Simulation summary

formula, space group, system, method, remark, result
Ru3MnV4, #123, -, r2SCAN, -, magnetisation 0.20 T; spin polarisation at Fermi level 54 %
Y5Si3/3C-SiC(110) Schottky junction, -, -, r²SCAN with HSE06 band edges, this method failed its lab check, electron barrier 0.40 eV; hole barrier 1.82 eV
CsSn2(AsO4)3, R-3c, -, r2SCAN, -, bulk modulus 100 GPa
Co2NbB, #62, -, r2SCAN, "only rough, in a semimetal", ratio of the second-greatest to the greatest of the three principal plasma energies 0.82
CrVO4-type InPO4, Cmcm, "interstitial Li, in the growth that favours it most", r²SCAN with HSE06 band edges, further charges may be stable, formation energy with Fermi level at valence band top (charge +1) -2.93 eV
PbUHfO6, P-31c, -, r2SCAN, -, nearest neighbours (Hf–O) 2.09 Å; nearest neighbours (U–O) 2.09 Å; nearest neighbours (Pb–O) 2.59 Å
Li3BS3, Pnma, "interstitial Li, in the growth that favours it most", r²SCAN with HSE06 band edges, further charges may be stable, formation energy with Fermi level at valence band top (charge +1) -1.09 eV; formation energy with Fermi level at valence band top (charge -1) 5.88 eV
(001) Ni4Ti2HfSb4 surface, #121, "outermost layer half a layer of Ni, subsurface HfSb2, from the bulk band edges", r2SCAN, -, surface electron affinity 3.8 eV
C(111) (Fd-3m) on top of La2O3(0001) (P-3m1), -, -, r²SCAN+rVV10, -, shortest distance across 1.46 Å
ScBiO4, #13, at T = 600 K, r2SCAN, -, lattice thermal conductivity 5.3 W/(m K); isotopically pure lattice thermal conductivity 5.3 W/(m K); lattice thermal conductivity in 100 nm grains 3.8 W/(m K); lattice thermal diffusivity 1.7 mm²/s; isochoric heat capacity 3.06 MJ/(m³ K); heat capacity weighted anharmonic linewidth percent of frequency 2.9
Lu2Ti4O11, C2/c, "Al on Ti's site, site 8f at 0.03 0.48 0.4", r²SCAN with HSE06 band edges, further charges may be stable, zero phonon line (electron capture at charge 0) 3.67 eV; relaxation energy (electron capture at charge 0) 1.28 eV; mean phonon energy (electron capture at charge 0) 61 meV; lower bound on the Huang Rhys factor (electron capture at charge 0) 20.8; classical barrier to nonradiative capture (electron capture at charge 0) 1.12 eV; emission peak if radiative (electron capture at charge 0) 2.39 eV
SnSrBa, #62, -, r2SCAN, -, bulk over shear modulus 1.86; longitudinal sound speed 2.74 km/s; transverse sound speed 1.54 km/s; mean sound speed 1.71 km/s; Debye temperature 147 K; minimum lattice thermal conductivity 0.27 W/(m K)
Li14P2O3N6, #147, at T = 600 K, r2SCAN, -, cubic forces at classical thermal displacements percent of harmonic 23; four phonon percent of heat carrying phonons scattering 9; tunnelling percent of conductivity 32
NiMnCrNbTi, #8, -, r2SCAN, -, formation energy -0.1 eV per atom
AgPd, #59, -, r2SCAN, -, interband ε2 (3 eV) 10; interband ε2 (5 eV) 4.6
Sr2BN2F, Pnma, "B vacancy, in the growth that favours it most", r²SCAN with HSE06 band edges, -, formation energy with Fermi level in mid gap 1.10 eV